Computed values

With r²SCAN, we obtain for Ru3PtPdNi7 [Fmmm] a formation energy of 0.19 eV atom⁻¹.